First-principles data

## SrAgScSe3 [P21/m], electrons
HSE06 + SOC results
absolute Seebeck coefficient S(T = 300 K) at doping level N = 1e+18 cm⁻³: -440 μV K⁻¹
absolute Seebeck coefficient S(T = 300 K) at doping level N = 1e+19 cm⁻³: -247 μV K⁻¹
absolute Seebeck coefficient S(T = 300 K) at doping level N = 1e+20 cm⁻³: -92 μV K⁻¹
absolute Seebeck coefficient S(T = 300 K) at doping level N = 1e+21 cm⁻³: -19 μV K⁻¹

## Mg2Hg2S3Se [R3m], -1% biaxial strain in the (11-20) plane
hybrid DFT (HSE06) results
out-of-plane strain normal to (11-20): 0.955 %

## Ga0.87Sn0.13O1.565 glass
r²SCAN+rVV10 results
remark: a learned potential made the glass
Cahill–Pohl κ_min at 300 K: 1.1 W m-1 K-1
high-temperature amorphous limit of thermal conductivity (Cahill–Pohl): 1.2 W m-1 K-1
longitudinal sound velocity: 5.64 km s⁻¹
shear wave speed: 2.86 km s⁻¹

## Nb2Rh2InSb [I-42d, #122]
r²SCAN + SOC results
remark: The undoped crystal's own electrons and holes change the coefficient by 10 μV/K or more up to 10¹⁸ per cm³ at 600 K and up to 10¹⁹ at 900 K, and the second set's often at heavier doping and lower temperature too. Those values hang on the gap, and on giving electrons and holes the same relaxation time. HSE06 gives these bands a gap of 0.82 eV
intrinsic conductivity normalised by the relaxation time τ at 300 K: 0.00023 ×10¹⁸ per Ω m s
intrinsic conductivity normalised by the relaxation time τ at 600 K: 0.059 ×10¹⁸ per Ω m s
intrinsic conductivity normalised by the relaxation time τ at 900 K: 0.49 ×10¹⁸ per Ω m s

## Cu2CdSiSeS3 [Cm, #8], In_Cd
DD-RSH-CAM results
(1+/0) level relative to the valence band maximum: 2.09 eV
(1+/0) level's depth below the conduction band minimum: 0.58 eV
(0/1-) level relative to the valence band maximum: 2.22 eV
(0/1-) level's depth below the conduction band minimum: 0.44 eV

## Pd8Au2Te [C2/m, #12]
hybrid DFT (HSE06) results
theoretical E_gap: 0.00 eV

## WMoSe4 [Cm, #8], P = 6 GPa
optB88-vdW results
frequency of the lowest Γ-point optical mode (negative values denote imaginary frequencies): 101.1 cm-1

## NaCuZrS3 [Cmcm, #63], hole-type charge carriers
HSE06 + SOC results
max. power factor/τ (T = 300 K): 9.2 ×10¹⁰ W/(m K² s)
max. power factor/τ (T = 600 K): 20 ×10¹⁰ W/(m K² s)
max. power factor/τ (T = 900 K): 36 ×10¹⁰ W/(m K² s)

## AgBiO2 [P63/mmc, #194]
DFT (r2SCAN) results
electric field gradient (EFG) Vzz at silver nuclei: -23.4 ×10²¹ V/m²
EFG asymmetry parameter η at the Ag site: 0.00
electric field gradient (EFG) Vzz at bismuth nuclei: 19.3 ×10²¹ V/m²
EFG asymmetry parameter η at the Bi site: 0.00
magnitude of e²qQ/h at the Bi site: 196 MHz
max. NQR freq. (Bi): 32.7 MHz

## KHgI3·H2O [Pna21, #33]
r²SCAN+rVV10 results
distance between the nearest oxygen and hydrogen atoms: 0.97 Å
distance between the nearest mercury and iodine atoms: 2.73 Å
distance between the nearest potassium and oxygen atoms: 2.74 Å
distance between the nearest hydrogen and iodine atoms: 2.82 Å

## TlAgTe [Pnma], Pb on Tl's site, in the growth that favours it most
r²SCAN+rVV10 with HSE06 band edges results
formation energy E_f of the defect with charge +1 for a Fermi level at the top of the valence band: 0.15 eV
formation energy E_f of the defect with charge 0 for a Fermi level at the top of the valence band: 1.24 eV
formation energy E_f of the defect with charge -1 for a Fermi level at the top of the valence band: 2.35 eV

## Nd2Pt2O7 [Fd-3m, #227]
DFT (r2SCAN) results
rms vibrational amplitude of neodymium along a single axis at T = 0 K: 0.032 Å
rms vibrational amplitude of platinum along a single axis at T = 0 K: 0.024 Å
rms vibrational amplitude of oxygen along a single axis at T = 0 K: 0.052 Å